DFT results

[r2SCAN+rVV10] Rb₃Pm₃ThSe₈ (space group R3̄m) (remark: 4f levels left out): E_hull = 18 meV per atom, theoretical density = 5.08 g/cm^3, formation energy E_f calculated with spin–orbit coupling (SOC) = -2.003 eV atom⁻¹
[r²SCAN] Li₄MoO₅ (space group P1̄): E_hull = 11 meV per atom, E_coh per atom = 4.90 eV atom⁻¹, theoretical density = 3.85 g/cm^3
[r²SCAN] LaCu₂CmO₄ (space group P3̄m1): E_hull = 39 meV per atom, E_coh per atom = 5.77 eV atom⁻¹, theoretical density = 6.85 g/cm^3, total magnetic moment = 0.00 μB per formula unit, formation energy E_f calculated with spin–orbit coupling (SOC) = -2.404 eV atom⁻¹
[r²SCAN] ZnAlF₅ (space group C2/c): E_hull = 43 meV per atom, E_coh per atom = 4.63 eV atom⁻¹, theoretical density = 3.90 g/cm^3
[r2SCAN+U] CoFeAlO4 (space group P41): E_hull = 67 meV per atom, theoretical density = 4.84 g/cm^3
[r2SCAN+U] LiBaCoF6 (space group P21/c): E_hull = 2 meV per atom, theoretical density = 4.46 g/cm^3
[r2SCAN+rVV10] TaClF₈ (space group Pcca): E_hull = 0.0 meV per atom, E_coh per atom = 4.07 eV atom⁻¹, theoretical density = 4.25 g/cm^3, formation energy E_f calculated with spin–orbit coupling (SOC) = -2.393 eV atom⁻¹
[r²SCAN] GeV₄Te₄S₄ (space group F4̄3m): E_hull = 68 meV per atom, E_coh per atom = 4.11 eV atom⁻¹, theoretical density = 4.86 g/cm^3, formation energy E_f calculated with spin–orbit coupling (SOC) = -0.767 eV atom⁻¹
[r2SCAN+U] MgNi₄O₅(O₂)₂ (space group P2/c): E_hull = 225 meV per atom, theoretical density = 3.78 g/cm^3
[r2SCAN+rVV10] K₃PmTb₂Te₆ (space group C2/m) (remark: 4f levels left out): E_hull = 1 meV per atom, theoretical density = 5.25 g/cm^3, formation energy E_f calculated with spin–orbit coupling (SOC) = -1.652 eV atom⁻¹
[r2SCAN+U] MgAl2VO6 (space group P1): E_hull = 57 meV per atom, theoretical density = 4.07 g/cm^3
[r2SCAN+rVV10] Cs₃KCd₂Cl₈ (space group P3̄m1): E_hull = 79 meV per atom, E_coh per atom = 3.09 eV atom⁻¹, theoretical density = 3.22 g/cm^3
[r2SCAN+rVV10] Tl₂PbCeI₈ (space group P2/m): E_hull = 90 meV per atom, E_coh per atom = 2.89 eV atom⁻¹, theoretical density = 5.43 g/cm^3, formation energy E_f calculated with spin–orbit coupling (SOC) = -0.860 eV atom⁻¹
[r²SCAN] Sr₆Gd₂Al₄O₁₅ (space group C2): E_hull = 2 meV per atom, E_coh per atom = 6.11 eV atom⁻¹, theoretical density = 5.01 g/cm^3
[r²SCAN] SrMgNiH₄ (space group P2₁3): E_hull = 0.0 meV per atom, E_coh per atom = 3.00 eV atom⁻¹, theoretical density = 3.57 g/cm^3
[r²SCAN] tetragonal AgTaO₃: E_hull = 2 meV per atom, E_coh per atom = 6.10 eV atom⁻¹, theoretical density = 9.21 g/cm^3, formation energy E_f calculated with spin–orbit coupling (SOC) = -2.223 eV atom⁻¹; vs expt.: AgTaO3 (perovskite type): density = 9.244 g/cm³ (X-ray cell volume)
[r²SCAN] SrCa₃N₂I₂ (space group P3m1): E_hull = 10 meV per atom, E_coh per atom = 3.87 eV atom⁻¹, theoretical density = 4.28 g/cm^3, formation energy E_f calculated with spin–orbit coupling (SOC) = -1.343 eV atom⁻¹
[r²SCAN] K7Au3O2 (space group I4/mmm): E_hull = 20 meV per atom, E_coh per atom = 2.56 eV atom⁻¹, theoretical density = 4.08 g/cm^3, formation energy E_f calculated with spin–orbit coupling (SOC) = -0.698 eV atom⁻¹
[r2SCAN+rVV10] HgZnTe₂ (space group Pmc2₁): E_hull = 13 meV per atom, E_coh per atom = 2.19 eV atom⁻¹, theoretical density = 6.93 g/cm^3, formation energy E_f calculated with spin–orbit coupling (SOC) = -0.339 eV atom⁻¹
[r2SCAN+rVV10] Sr(SH)₂ (space group P3̄m1): E_hull = 41 meV per atom, E_coh per atom = 3.62 eV atom⁻¹, theoretical density = 2.36 g/cm^3
[r2SCAN+U] K₃PuSi₂O₇ (space group Cmcm): E_hull = 0.0 meV per atom, theoretical density = 4.16 g/cm^3
[r²SCAN] RbAl(SO₄)₂ (space group P3̄m1): E_hull = 35 meV per atom, E_coh per atom = 4.78 eV atom⁻¹, theoretical density = 2.93 g/cm^3
[r²SCAN] Cs2NaFeH6 (space group P-3m1): E_hull = 1 meV per atom, E_coh per atom = 2.32 eV atom⁻¹, theoretical density = 3.13 g/cm^3
[r2SCAN+rVV10] C₃₆H₂₆Cl₂N₂O₈ (space group P1̄): E_hull = 237 meV per atom, E_coh per atom = 5.28 eV atom⁻¹, theoretical density = 1.57 g/cm^3